lithium tantalum oxide Li7TaO6 in R3, no. 146 by HSE06+BSE -> binding energy E_b of the lowest-energy direct exciton 2.188 eV, E_X (lowest bright state) 4.447 eV, BSE refractive index at 589 nm 1.903
KHCl2 in R-3m, no. 166 by HSE06+BSE -> binding energy E_b of the lowest-energy direct exciton 1.465 eV, E_X (lowest bright state) 5.149 eV, BSE refractive index at 589 nm 1.647
SbNS2Cl6 in Immm, no. 71 by G0W0+BSE -> binding energy E_b of the lowest-energy direct exciton 2.211 eV, E_X (lowest bright state) 4.008 eV
SiP2O7 (silicon pyrophosphate) in P63/m, no. 176 by HSE06+BSE -> binding energy E_b of the lowest-energy direct exciton 1.014 eV, BSE refractive index at 589 nm 1.634
BaCF in C2/m, no. 12, (001) plane strained biaxially by -1.2% by HSE06+BSE -> binding energy E_b of the lowest-energy direct exciton 1.296 eV, E_X (lowest bright state) 4.138 eV, BSE refractive index at 589 nm 1.781
tetragonal zirconia, uniaxial [001] strain of +2%, laterally clamped by HSE06+BSE -> binding energy E_b of the lowest-energy direct exciton 0.382 eV, E_X (lowest bright state) 5.459 eV, BSE refractive index at 589 nm 2.331; vs observed: ZrO2 (tetragonal, P42/nmc): refractive index 2.05 (film, visible region, approximate)
potassium hafnium oxide KHfO3 in C2/m, no. 12 by HSE06+BSE -> binding energy E_b of the lowest-energy direct exciton 2.578 eV, E_X (lowest bright state) 4.789 eV, BSE refractive index at 589 nm 1.910
CaC2-type barium peroxide, under +3.6% shear between [001] and [110] by HSE06+BSE -> binding energy E_b of the lowest-energy direct exciton 0.900 eV, BSE refractive index at 589 nm 1.914; vs observed: unstrained BaO2 (I4/mmm): refractive index 1.85 (at 589 nm, greatest principal value)
hexagonal lanthanum oxide in P-3m1, no. 164, under +1.2% shear between [0001] and [1-100] by HSE06+BSE (remark: doubtful) -> binding energy E_b of the lowest-energy direct exciton 0.475 eV, BSE refractive index at 589 nm 2.201; vs observed: unstrained La2O3 (P-3m1): refractive index 1.89 (at 2000 nm)
Hf2ZrTiO8 in C2/m, +1.5% biaxial strain in the (001) plane, other dimensions held by G0W0+BSE -> binding energy E_b of the lowest-energy direct exciton 0.607 eV, BSE refractive index at 589 nm 2.181
InGaCl6, sheet by G0W0+BSE -> binding energy E_b of the lowest-energy direct exciton 2.330 eV, E_X (lowest bright state) 5.157 eV
phenanthrene (C14H10), external pressure of 2 GPa by HSE06+BSE -> binding energy E_b of the lowest-energy direct exciton 0.855 eV
thallium aluminum tungsten oxide TlAlW2O8 in P-3m1, no. 164 by HSE06+BSE -> binding energy E_b of the lowest-energy direct exciton 2.521 eV, E_X (lowest bright state) 4.234 eV, photon energy at which the absorption coefficient reaches 10 μm⁻¹ 5.048 eV, R at 589 nm 9.091 %, index of refraction n for 589 nm light 1.863
Sc2S3 (scandium(III) sulfide) in P-3m1, no. 164, 2D slab, 1L nanosheet by G0W0+BSE -> binding energy E_b of the lowest-energy direct exciton 0.750 eV, E_X (lowest bright state) 3.637 eV
C8H14O4 in P1, at 1.5 GPa by HSE06+BSE -> binding energy E_b of the lowest-energy direct exciton 3.862 eV, E_X (lowest bright state) 5.931 eV, BSE refractive index at 589 nm 1.692
SiGeS4 in I-4 by HSE06+BSE -> binding energy E_b of the lowest-energy direct exciton 0.550 eV, E_X (lowest bright state) 3.338 eV, BSE refractive index at 589 nm 2.495
sodium cadmium titanium oxide Na2CdTiO4 in I-4, no. 82 by HSE06+BSE -> binding energy E_b of the lowest-energy direct exciton 0.743 eV, E_X (lowest bright state) 4.126 eV, BSE refractive index at 589 nm 1.942
KN3 in R-3m by G0W0+BSE -> binding energy E_b of the lowest-energy direct exciton 4.085 eV, E_X (lowest bright state) 6.372 eV, BSE refractive index at 589 nm 1.539
SrMgNH in R3m by HSE06+BSE -> binding energy E_b of the lowest-energy direct exciton 0.336 eV, BSE refractive index at 589 nm 2.740
radium tin fluoride RaSnF6 in R-3, no. 148 by HSE06+BSE -> binding energy E_b of the lowest-energy direct exciton 2.140 eV, E_X (lowest bright state) 6.140 eV, BSE refractive index at 589 nm 1.589
LaAsO3 in R3m, no. 160 by HSE06+BSE (remark: doubtful) -> binding energy E_b of the lowest-energy direct exciton 1.094 eV, E_X (lowest bright state) 4.413 eV, BSE refractive index at 589 nm 1.930
Na3PS3 in R3m, no. 160 by evGW0+BSE -> binding energy E_b of the lowest-energy direct exciton 0.852 eV, BSE refractive index at 589 nm 2.103
SiSSe in Ima2, no. 46, (010) plane strained biaxially by -1% by HSE06+BSE -> binding energy E_b of the lowest-energy direct exciton 1.051 eV, BSE refractive index at 589 nm 2.245
Ba3Sn2GeF18 in R32, no. 155 by G0W0+BSE -> binding energy E_b of the lowest-energy direct exciton 2.685 eV, E_X (lowest bright state) 8.013 eV, photon energy at which the absorption coefficient reaches 10 μm⁻¹ 7.847 eV, R at 589 nm 3.078 %, index of refraction n for 589 nm light 1.425, index of refraction n for 193 nm light 1.528
ScTaO4 (scandium tantalate) in C2/c, no. 15 by HSE06+BSE -> binding energy E_b of the lowest-energy direct exciton 0.471 eV, BSE refractive index at 589 nm 2.308
yttrium tungsten oxide Y6WO12 in R-3, no. 148, +2% axial strain in the [0001] direction by HSE06+BSE -> binding energy E_b of the lowest-energy direct exciton 1.126 eV, E_X (lowest bright state) 4.078 eV, BSE refractive index at 589 nm 2.156
SiSe2 (silicon diselenide) in Ibam, no. 72 by G0W0+BSE -> binding energy E_b of the lowest-energy direct exciton 0.797 eV, BSE refractive index at 589 nm 2.238
OCl2 in I41/amd, at 1 GPa by HSE06+BSE -> binding energy E_b of the lowest-energy direct exciton 2.256 eV, E_X (lowest bright state) 2.392 eV
potassium rubidium vanadium oxide KRb2VO4 in I-42m, no. 121, external pressure of 2.5 GPa by HSE06+BSE -> binding energy E_b of the lowest-energy direct exciton 2.728 eV, E_X (lowest bright state) 3.295 eV, BSE refractive index at 589 nm 1.789
cesium indium chloride Cs2InCl5 in P4/mmm, no. 123, -0.5% axial strain in the [100] direction by HSE06+BSE -> binding energy E_b of the lowest-energy direct exciton 1.344 eV, BSE refractive index at 589 nm 1.792
KMgBiBr6 in P312, at 3 GPa by HSE06+BSE -> binding energy E_b of the lowest-energy direct exciton 0.582 eV, E_X (lowest bright state) 3.686 eV, BSE refractive index at 589 nm 2.252
C7H8S in P21, no. 4, external pressure of 6 GPa by HSE06+BSE -> binding energy E_b of the lowest-energy direct exciton 0.670 eV, BSE refractive index at 589 nm 2.055